* HCl3 (P21/m): r²SCAN+D3(BJ) ΔHf -0.37 eV/atom
* lithium cadmium oxide Li2CdO2 (P-3m1): r2SCAN ΔHf -1.69 eV/atom